Calculated properties

As2Ni2Ta (P-3m1) | HSE06 hybrid DFT | cell volume (5 atoms): 74.77 Å³
SnSSe (Cm) | PBEsol+D3(BJ) | cell volume (Z = 6): 413.0 Å³
WMn2P12 (C2/c) | r2SCAN meta-GGA | cell volume: 867.0 Å³ | number of atoms in the cell: 60 | volume per atom: 14.45 Å³
K2O3Si (P2_1/c) | B3LYP (remark: it relaxed far from the starting structure) | cell volume: 1274 Å³ | number of formula units Z: 12
Ho2GdOsNi (C2/m) | PBE+U | cell volume (Z = 4): 468.8 Å³
Er5Tl3 (I4/mcm) | r2SCAN meta-GGA | cell volume (32 atoms): 889.0 Å³
O6TiZr2 (I4/mmm) | DFT (PBEsol) | cell volume (Z = 2): 185.3 Å³
KNa4Br5 (Immm) | DFT (PBEsol) | cell volume (20 atoms): 558.5 Å³
LaFe2C2 (I4/mmm) | MS1 | cell volume (Z = 2): 122.4 Å³
GeHf2O2 (R-3m) | r2SCAN meta-GGA | cell volume (hexagonal axes): 436.5 Å³ | number of atoms in the cell: 30
Ti3NiIr2ZnAl2 (Amm2) | r2SCAN meta-GGA | cell volume: 262.3 Å³ | number of formula units Z: 2 | volume per atom: 14.57 Å³
Pt2SSe3 (P-1) | PBE+D3(BJ) | cell volume: 230.1 Å³ | number of formula units Z: 2 | volume per atom: 19.18 Å³
B5InN6 (P-62m) | PET-OMAD-S+D3(BJ) (machine-learned potential) | cell volume: 117.0 Å³ | number of formula units Z: 1
Sb5Sc4Ti (I4/mmm) | PET-OMat-S (machine-learned potential) | cell volume: 495.8 Å³ | number of formula units Z: 2
Al3Ir2Pt (P4/mmm) | r2SCAN meta-GGA | cell volume (6 atoms): 82.85 Å³
C10H10O2S2 (C2/c) | PET-OMAD-S+D3(BJ) (machine-learned potential) | cell volume: 932.9 Å³ | number of atoms in the cell: 96
ZnSnAsP (Cc) | MACE-MPA-0+D3(BJ) (machine-learned potential) | cell volume: 381.6 Å³ | number of formula units Z: 4
AsCrFMn (P2/m) | r²SCAN+rVV10 | cell volume (32 atoms): 470.7 Å³
CdSb2Sn (I-42d) | r2SCAN meta-GGA | cell volume: 560.1 Å³ | number of formula units Z: 4 | volume per atom: 35.00 Å³
Pb2SnTi3O9 (Cmmm) | DFT (PBEsol) | cell volume: 360.0 Å³ | number of atoms in the cell: 30 | volume per atom: 12.00 Å³
SiZn (R-3m) | BEEF-vdW | cell volume (hexagonal axes): 184.3 Å³ | number of atoms in the cell: 12
C3Hf5P2 (R-3m) | r2SCAN meta-GGA | cell volume (hexagonal axes, 30 atoms): 438.1 Å³
CaFeGe2Ru (I-4m2) | HISS | cell volume: 174.1 Å³ | number of formula units Z: 2
F6NiSi (R-3) | DFT (PBE) | cell volume (hexagonal axes): 277.7 Å³ | number of atoms in the cell: 24
C3N6Pr2 (C2/m) | r2SCAN meta-GGA | cell volume (22 atoms): 319.7 Å³
AuCd2GaO4 (P-3m1) | DFT (PBE) | cell volume (Z = 1): 111.0 Å³
Bi5In4Pb (R3m) | r2SCAN meta-GGA | cell volume (hexagonal axes, 60 atoms): 2326 Å³ | volume per atom: 38.76 Å³
AlBP2 (Pmn2_1) | DFT (PBEsol) | cell volume: 124.2 Å³ | number of formula units Z: 2
BaINNa2 (P4/mmm) | DFT (PBEsol) | cell volume: 129.8 Å³ | number of atoms in the cell: 5
Al2Te3 (R-3c) | r²SCAN+rVV10 | cell volume (hexagonal axes, Z = 6): 800.7 Å³ | volume per atom: 26.69 Å³
rock-salt PbSe | DFT (PBEsol) | cell volume: 226.7 Å³ | number of atoms in the cell: 8
CGeTa3 (Cmcm) | DFT (PBE) | cell volume (20 atoms): 295.0 Å³ | volume per atom: 14.75 Å³